CsTb2Ag3Se5 (Cmcm) | r2SCAN+rVV10 (remark: 4f moments left out) | magnetic moment 0.00 μB per formula unit